Computed values

Within r²SCAN, NaCr4O2N3 [R-3m] is found to have a ρ_calc of 5.40 g/cm³, a formation energy ΔE_cp relative to the most competing phases of 11 meV/atom and a crystal binding energy relative to isolated atoms of 4.93 eV per atom.

KHg2TlAs2 [P21/m] was studied in r2SCAN+rVV10, where its incompressibility equals 45 GPa.